r²SCAN run on Ti3Bi4O12 [Pc, No. 7] finished: heat capacity at constant volume (50 K) = 84 J/(mol K), heat capacity at constant volume (100 K) = 177 J/(mol K), heat capacity at constant volume (200 K) = 312 J/(mol K), heat capacity at constant volume (298 K) = 380 J/(mol K), heat capacity at constant volume (600 K) = 445 J/(mol K), heat capacity at constant volume (1000 K) = 464 J/(mol K)
r2SCAN+rVV10 run on BaLa2MnSe5 [I4/mcm] finished: heat capacity at constant volume (50 K) = 108.0 J/(mol K), heat capacity at constant volume (100 K) = 173.7 J/(mol K), heat capacity at constant volume (200 K) = 207.9 J/(mol K), heat capacity at constant volume (298 K) = 216.9 J/(mol K), heat capacity at constant volume (600 K) = 222.3 J/(mol K), heat capacity at constant volume (1000 K) = 224.1 J/(mol K)
r2SCAN+U run on CdMn7O12 [Im-3] finished: heat capacity at constant volume (50 K) = 62 J/(mol K), heat capacity at constant volume (100 K) = 156 J/(mol K), heat capacity at constant volume (200 K) = 314 J/(mol K), heat capacity at constant volume (298 K) = 394 J/(mol K), heat capacity at constant volume (600 K) = 468 J/(mol K), heat capacity at constant volume (1000 K) = 488 J/(mol K)
r2SCAN+rVV10 run on Au2BaS2 [I41/amd, No. 141] finished: heat capacity at constant volume (50 K) = 61.5 J/(mol K), heat capacity at constant volume (100 K) = 85.5 J/(mol K), heat capacity at constant volume (200 K) = 108.5 J/(mol K), heat capacity at constant volume (298 K) = 116.5 J/(mol K), heat capacity at constant volume (600 K) = 122.5 J/(mol K), heat capacity at constant volume (1000 K) = 124.0 J/(mol K)
r²SCAN run on η2-AlCu finished: heat capacity at constant volume (50 K) = 8.6 J/(mol K), heat capacity at constant volume (100 K) = 25.6 J/(mol K), heat capacity at constant volume (200 K) = 40.6 J/(mol K), heat capacity at constant volume (298 K) = 45.2 J/(mol K), heat capacity at constant volume (600 K) = 48.6 J/(mol K), heat capacity at constant volume (1000 K) = 49.4 J/(mol K) [observed: heat capacity = 48.2 J/(mol K) (298 K)]
r2SCAN+rVV10 run on CsAs4O6I [P6/mmm, No. 191] finished: heat capacity at constant volume (50 K) = 77 J/(mol K), heat capacity at constant volume (100 K) = 137 J/(mol K), heat capacity at constant volume (200 K) = 202 J/(mol K), heat capacity at constant volume (298 K) = 239 J/(mol K), heat capacity at constant volume (600 K) = 280 J/(mol K), heat capacity at constant volume (1000 K) = 292 J/(mol K)
r²SCAN run on CaHg2 [P6/mmm] finished: heat capacity at constant volume (50 K) = 45.6 J/(mol K), heat capacity at constant volume (100 K) = 63.9 J/(mol K), heat capacity at constant volume (200 K) = 71.7 J/(mol K), heat capacity at constant volume (298 K) = 73.5 J/(mol K), heat capacity at constant volume (600 K) = 74.4 J/(mol K), heat capacity at constant volume (1000 K) = 74.7 J/(mol K)
r²SCAN run on C14 Laves phase Co2Nb finished: heat capacity at constant volume (50 K) = 18.0 J/(mol K), heat capacity at constant volume (100 K) = 45.3 J/(mol K), heat capacity at constant volume (200 K) = 64.8 J/(mol K), heat capacity at constant volume (298 K) = 69.9 J/(mol K), heat capacity at constant volume (600 K) = 73.5 J/(mol K), heat capacity at constant volume (1000 K) = 74.4 J/(mol K)
r²SCAN run on AlMnYS4 [Imma, No. 74] finished: heat capacity at constant volume (50 K) = 36.4 J/(mol K), heat capacity at constant volume (100 K) = 89.6 J/(mol K), heat capacity at constant volume (200 K) = 140.0 J/(mol K), heat capacity at constant volume (298 K) = 157.5 J/(mol K), heat capacity at constant volume (600 K) = 170.1 J/(mol K), heat capacity at constant volume (1000 K) = 172.9 J/(mol K)
r²SCAN run on RhSmSr3O6 [R-3c, No. 167] finished: heat capacity at constant volume (50 K) = 42 J/(mol K), heat capacity at constant volume (100 K) = 111 J/(mol K), heat capacity at constant volume (200 K) = 194 J/(mol K), heat capacity at constant volume (298 K) = 230 J/(mol K), heat capacity at constant volume (600 K) = 262 J/(mol K), heat capacity at constant volume (1000 K) = 270 J/(mol K)
r2SCAN+rVV10 run on Cu4HfTe4 [I-42m] finished: heat capacity at constant volume (50 K) = 97.2 J/(mol K), heat capacity at constant volume (100 K) = 170.1 J/(mol K), heat capacity at constant volume (200 K) = 207.9 J/(mol K), heat capacity at constant volume (298 K) = 216.9 J/(mol K), heat capacity at constant volume (600 K) = 222.3 J/(mol K), heat capacity at constant volume (1000 K) = 224.1 J/(mol K)
r²SCAN run on NpPS4 [I41/acd, No. 142] finished: heat capacity at constant volume (50 K) = 38.4 J/(mol K), heat capacity at constant volume (100 K) = 76.8 J/(mol K), heat capacity at constant volume (200 K) = 113.4 J/(mol K), heat capacity at constant volume (298 K) = 129.0 J/(mol K), heat capacity at constant volume (600 K) = 143.4 J/(mol K), heat capacity at constant volume (1000 K) = 147.6 J/(mol K)
r2SCAN+U+rVV10 run on Sn2CrBaF8 [P-1, No. 2] finished: heat capacity at constant volume (50 K) = 77 J/(mol K), heat capacity at constant volume (100 K) = 158 J/(mol K), heat capacity at constant volume (200 K) = 239 J/(mol K), heat capacity at constant volume (298 K) = 268 J/(mol K), heat capacity at constant volume (600 K) = 290 J/(mol K), heat capacity at constant volume (1000 K) = 296 J/(mol K)
r²SCAN run on PtMg2Ag3O6 [C2/m, No. 12] finished: heat capacity at constant volume (50 K) = 49 J/(mol K), heat capacity at constant volume (100 K) = 102 J/(mol K), heat capacity at constant volume (200 K) = 186 J/(mol K), heat capacity at constant volume (298 K) = 233 J/(mol K), heat capacity at constant volume (600 K) = 280 J/(mol K), heat capacity at constant volume (1000 K) = 292 J/(mol K)
r2SCAN+rVV10 run on Bi2SnMg [I-42d, No. 122] finished: heat capacity at constant volume (50 K) = 49.2 J/(mol K), heat capacity at constant volume (100 K) = 75.2 J/(mol K), heat capacity at constant volume (200 K) = 91.6 J/(mol K), heat capacity at constant volume (298 K) = 96.0 J/(mol K), heat capacity at constant volume (600 K) = 98.8 J/(mol K), heat capacity at constant volume (1000 K) = 99.6 J/(mol K)
r²SCAN run on PtCaO3 [Pnma, No. 62] finished: heat capacity at constant volume (50 K) = 13.5 J/(mol K), heat capacity at constant volume (100 K) = 40.0 J/(mol K), heat capacity at constant volume (200 K) = 77.0 J/(mol K), heat capacity at constant volume (298 K) = 96.5 J/(mol K), heat capacity at constant volume (600 K) = 116.0 J/(mol K), heat capacity at constant volume (1000 K) = 121.5 J/(mol K)
r²SCAN run on MnLiO4 [Cmcm, No. 63] finished: heat capacity at constant volume (50 K) = 21.0 J/(mol K), heat capacity at constant volume (100 K) = 49.2 J/(mol K), heat capacity at constant volume (200 K) = 87.0 J/(mol K), heat capacity at constant volume (298 K) = 106.8 J/(mol K), heat capacity at constant volume (600 K) = 133.2 J/(mol K), heat capacity at constant volume (1000 K) = 142.8 J/(mol K)
r²SCAN run on Nb5B6 [Cmmm, No. 65] finished: heat capacity at constant volume (50 K) = 11 J/(mol K), heat capacity at constant volume (100 K) = 60 J/(mol K), heat capacity at constant volume (200 K) = 143 J/(mol K), heat capacity at constant volume (298 K) = 194 J/(mol K), heat capacity at constant volume (600 K) = 249 J/(mol K), heat capacity at constant volume (1000 K) = 265 J/(mol K)
r²SCAN run on Na2CaV4O12 [P4/nbm] finished: heat capacity at constant volume (50 K) = 61 J/(mol K), heat capacity at constant volume (100 K) = 167 J/(mol K), heat capacity at constant volume (200 K) = 289 J/(mol K), heat capacity at constant volume (298 K) = 352 J/(mol K), heat capacity at constant volume (600 K) = 429 J/(mol K), heat capacity at constant volume (1000 K) = 456 J/(mol K)
r²SCAN run on GaCuSe2 [P3m1, No. 156] finished: heat capacity at constant volume (50 K) = 36.0 J/(mol K), heat capacity at constant volume (100 K) = 68.4 J/(mol K), heat capacity at constant volume (200 K) = 89.6 J/(mol K), heat capacity at constant volume (298 K) = 94.8 J/(mol K), heat capacity at constant volume (600 K) = 98.4 J/(mol K), heat capacity at constant volume (1000 K) = 99.2 J/(mol K)
r²SCAN run on Mg2Sr2P3 [C2/m, No. 12] finished: heat capacity at constant volume (50 K) = 37.8 J/(mol K), heat capacity at constant volume (100 K) = 94.5 J/(mol K), heat capacity at constant volume (200 K) = 144.2 J/(mol K), heat capacity at constant volume (298 K) = 159.6 J/(mol K), heat capacity at constant volume (600 K) = 170.8 J/(mol K), heat capacity at constant volume (1000 K) = 172.9 J/(mol K)
r²SCAN run on ScTe [P63/mmc, No. 194] finished: heat capacity at constant volume (50 K) = 18.2 J/(mol K), heat capacity at constant volume (100 K) = 35.4 J/(mol K), heat capacity at constant volume (200 K) = 45.4 J/(mol K), heat capacity at constant volume (298 K) = 47.8 J/(mol K), heat capacity at constant volume (600 K) = 49.4 J/(mol K), heat capacity at constant volume (1000 K) = 49.6 J/(mol K)
r²SCAN run on InBiTeO6 [P-31c, No. 163] finished: heat capacity at constant volume (50 K) = 36.9 J/(mol K), heat capacity at constant volume (100 K) = 77.4 J/(mol K), heat capacity at constant volume (200 K) = 138.6 J/(mol K), heat capacity at constant volume (298 K) = 173.7 J/(mol K), heat capacity at constant volume (600 K) = 208.8 J/(mol K), heat capacity at constant volume (1000 K) = 218.7 J/(mol K)
r²SCAN run on Zn2Pr [Imma, No. 74] finished: heat capacity at constant volume (50 K) = 35.4 J/(mol K), heat capacity at constant volume (100 K) = 59.7 J/(mol K), heat capacity at constant volume (200 K) = 70.5 J/(mol K), heat capacity at constant volume (298 K) = 72.9 J/(mol K), heat capacity at constant volume (600 K) = 74.4 J/(mol K), heat capacity at constant volume (1000 K) = 74.7 J/(mol K)